Calculations on rhombohedral MgGeN$_2$ (R3m) ((0001) plane strained biaxially by +1.2%) with PBEsol on HSE06 bands+SOC yield an electron mobility averaged over all directions at 300 K of 825.6 cm²/Vs, an average electron mobility in the strained plane at 300 K of 906.5 cm²/Vs and an out-of-plane electron mobility at 300 K under in-plane strain of 663.8 cm²/Vs.
With PBEsol on HSE06 bands+SOC, we obtain for tetragonal Ga$_2$AlN$_3$ (I-4m2) ((001) plane strained biaxially by -0.5%) an electron mobility averaged over all directions at 300 K of 1198 cm²/Vs, an average electron mobility in the strained plane at 300 K of 1188 cm²/Vs, an out-of-plane electron mobility at 300 K under in-plane strain of 1219 cm²/Vs, a 300 K hole mobility μ$_p$, avg. over crystal directions of 79.75 cm²/Vs, a mean μ$_p$ within the strained plane at T = 300 K of 85.32 cm²/Vs and a mobility of holes along the normal to the strained plane at T = 300 K of 68.62 cm²/Vs.
With PBEsol on HSE06 bands+SOC, we obtain for tetragonal ScAl$_2$N$_3$ (I-4m2) (-0.5% [110] uniaxial strain) an electron mobility averaged over all directions at 300 K of 454.6 cm²/Vs, a longitudinal electron mobility (parallel to stress, 300 K) of 467.4 cm²/Vs, a mean electron mobility transverse to the applied stress at 300 K of 448.1 cm²/Vs, a 300 K hole mobility μ$_p$, avg. over crystal directions of 22.70 cm²/Vs, a μ$_h$ along the stress axis at 300 K of 19.87 cm²/Vs and a mean transverse hole mobility μ$_h$ (⊥ loading axis, T = 300 K) of 24.11 cm²/Vs.
Calculations on hexagonal ordered Mg$_{0.5}$Zn$_{0.5}$O (P-6m2) (+1% [1-100] uniaxial strain) with PBEsol on HSE06 bands+SOC yield an electron mobility averaged over all directions at 300 K of 229.3 cm²/Vs, a longitudinal electron mobility (parallel to stress, 300 K) of 241.3 cm²/Vs and a mean electron mobility transverse to the applied stress at 300 K of 223.3 cm²/Vs.
When ZnO (P63mc) at ambient pressure is measured, the electron mobility is 167 cm²/(V s) (along c). When ZnO (adamantine, P63mc) at ambient pressure is measured, the electron mobility is 200 cm²/(V s) (300 K, Hall mobility). When ZnO (hexagonal, P63mc) is measured, the electron mobility is 150 cm²/(V s) (single crystal, 9.3e+16 carriers per cm³, in the basal plane, Hall mobility, hydrothermal, n-type). Calculations on B4 ZnO (external pressure of 2 GPa) with PBEsol on HSE06 bands+SOC yield an electron mobility averaged over all directions at 300 K of 296.9 cm²/Vs, a basal-plane electron mobility at 300 K of 321.3 cm²/Vs and a μ$_n$ (∥ c, T = 300 K) of 248.3 cm²/Vs.
With PBEsol on HSE06 bands+SOC, we obtain for AlBP2 (P-4m2) (-1% uniaxial strain along [100]) (remark: doubtful) an electron mobility averaged over all directions at 300 K of 246.4 cm²/Vs, a longitudinal electron mobility (parallel to stress, 300 K) of 197.2 cm²/Vs, a mean electron mobility transverse to the applied stress at 300 K of 271.0 cm²/Vs, a 300 K hole mobility μ$_p$, avg. over crystal directions of 456.4 cm²/Vs, a μ$_h$ along the stress axis at 300 K of 935.4 cm²/Vs and a mean transverse hole mobility μ$_h$ (⊥ loading axis, T = 300 K) of 216.9 cm²/Vs.